We ran r2SCAN+U on the (110) facet of Sr3Fe2O5 (strontium iron oxide) (space group Cmmm) (a half layer of Sr termination above O, Sr and O, from the bulk band edges) and found that its VBM depth below vacuum is 2.53 eV. We ran TASK on a two-dimensional crystal of Ge2Bi2Te5 and found that its VBM depth below vacuum is 4.97 eV. We ran HSE on the (110) facet of NbVF6 (niobium vanadium fluoride) (space group P-1) (F termination above F and F, from the bulk band edges) and found that its VBM depth below vacuum is 5.54 eV. We ran HSE on the (001) facet of Ba2ZnS3 (barium zinc sulfide) (space group Pnma) (Ba termination above S, from the bulk band edges) and found that its VBM depth below vacuum is 3.67 eV. When the (11-1) facet of C4H8K2N4NiO10 (space group P2_1/c) (O (out of CHON) termination above a half layer of C2O2, H2O2, KHO2N, C, CHN (out of CHON) and KHO, from the bulk band edges) is calculated with r2SCAN+U+rVV10, the VBM depth below vacuum is 5.22 eV. When the (010) facet of ordered AgCl0.5Br0.5 (space group Fmm2) (17.7 Å thick) is calculated with WC, the VBM depth below vacuum is 5.97 eV. When the (001) facet of C10H4O4Pb (space group P-1) (Pb (out of PbO) termination above O (out of HO), H (out of HO), O (out of PbO) and C, from the bulk band edges) is calculated with r2SCAN+rVV10, the VBM depth below vacuum is 5.64 eV. When the (001) facet of Sr5As2OS (space group P4/mmm) (SrS termination above Sr, from the bulk band edges) is calculated with r2SCAN+rVV10, the VBM depth below vacuum is 3.77 eV. We ran HSE on the (100) facet of NaDyNiWO6 (space group P2_1) (O termination above O, O and Dy, from the bulk band edges) (remark: 4f levels left out) and found that its VBM depth below vacuum is 7.12 eV. We ran r²SCAN on the (11-20) facet of delafossite ScAgO2 (space group R-3m) (4.8 Å thick) and found that its VBM depth below vacuum is 4.81 eV. When the (110) surface of Cs4TlCl5 (space group I4) (22.7 Å film) is calculated with N12, the VBM depth below vacuum is 4.84 eV. We ran r²SCAN on the (312) surface of Ba4SrF10 (space group I4/m) (ending in Ba4SrF10 over Ba4SrF10, from the bulk band edges) and found that its VBM depth below vacuum is 7.18 eV. We ran HISS on a sheet of Hf2S3Se (space group P21/m) (2 layers) and found that its VBM depth below vacuum is 6.95 eV. When the (10-10) facet of TeS (space group P3_121) is calculated with r2SCAN+rVV10, the VBM depth below vacuum is 5.19 eV. We ran r²SCAN on the (101) facet of tetragonal scheelite BVO (space group I4_1/a) (Bi termination above O, from the bulk band edges) and found that its VBM depth below vacuum is 6.09 eV. When the (001) facet of NaCdSb (sodium cadmium antimonide) (space group Pbca) is calculated with r²SCAN, the VBM depth below vacuum is 3.02 eV. When the (100) facet of CrAsS4 (space group C2/m) (2 S termination above CrAs, from the bulk band edges) is calculated with r2SCAN+rVV10, the VBM depth below vacuum is 6.30 eV. When the (01-12) facet of Al2(SeO4)3 (aluminum selenate) (space group R-3) (a half layer of O termination above a half layer of O and O, from the bulk band edges) is calculated with HSE, the VBM depth below vacuum is 10.48 eV. We ran r²SCAN on the (100) facet of MgCd2Se2S (space group Cmc2_1) and found that its VBM depth below vacuum is 6.49 eV. We ran HSE on the (001) facet of RbCuCl3 (rubidium copper trichloride) (space group C2/c) (Rb termination above Cl, from the bulk band edges) and found that its VBM depth below vacuum is 7.03 eV. We ran HSE on the (11-1) facet of C4H6DyFO6 (space group C2/m) (a half layer of H4O2 termination above H, from the bulk band edges) (remark: 4f levels left out) and found that its VBM depth below vacuum is 7.99 eV. We ran r²SCAN on the (100) facet of Sr(H2PO2)2 (strontium hypophosphite) (space group C2/c) and found that its VBM depth below vacuum is 6.43 eV. Measurements on SiC (phase not stated) find a surface ionisation energy of 6.46 eV (p-type; sum of electron affinity and band gap). We ran HSE on the (01-12) facet of 51R-silicon carbide (a half layer of Si2C2 termination above Si2C2 and Si3C3, from the bulk band edges) and found that its VBM depth below vacuum is 6.11 eV. When the (100) facet of Be4As2O (space group I-42d) is calculated with r2SCAN+rVV10, the VBM depth below vacuum is 4.78 eV. We ran HSE on the (0001) facet of Cs3Cr2Br9 (cesium chromium bromide) (space group P6_3/mmc) (Cs termination above 3 Br, from the bulk band edges) and found that its VBM depth below vacuum is 6.81 eV. When the (101) facet of MgSi2B12 (space group Pnma) (B termination above SiB3, from the bulk band edges) is calculated with HSE, the VBM depth below vacuum is 5.37 eV. When the (102) surface of MgCdZn2Se4 (space group I-42m) (ending in MgCdZn2Se4 over MgCdZn2Se4, from the bulk band edges) is calculated with HSE, the VBM depth below vacuum is 6.38 eV. We ran HSE on the (100) facet of PbP7 (lead phosphide) (space group P2_1/c) (P termination above P and Pb, from the bulk band edges) and found that its VBM depth below vacuum is 5.60 eV. We ran WC on the (100) facet of t-hafnia (3.6 Å thick) (remark: doubtful: the cells may differ in a second way, such as a distortion that only some of them made, so their differences needn't come from the stated change) and found that its VBM depth below vacuum is 6.16 eV. We ran r2SCAN+rVV10 on the (001) facet of ordered BaTe0.2Se0.8 (space group Immm) (a half layer of BaTe termination above Se, from the bulk band edges) and found that its VBM depth below vacuum is 4.99 eV. We ran HSE on the (100) facet of BaCuScSe3 (barium copper scandium selenide) (space group Cmcm) (BaCuScSe3 termination above BaCuScSe3, from the bulk band edges) and found that its VBM depth below vacuum is 4.48 eV. We ran r2SCAN+D3(BJ) on the (100) facet of BeAg2SnS4 (beryllium silver tin sulfide) (space group I-4) (8.4 Å thick) and found that its VBM depth below vacuum is 5.36 eV.